DFT results

Calculations on Sn substituting for Ga in CsGaH4 in Pnma (12.5% Sn) with DFT-r2SCAN yield a unit-cell edge length a of 10.12 Å, a unit-cell edge length b of 5.817 Å, a lattice constant c of 7.913 Å, an average of the 4 shortest interatomic distances from the doping site of 1.827 Å and a relative change in volume per atom of 0.390 %.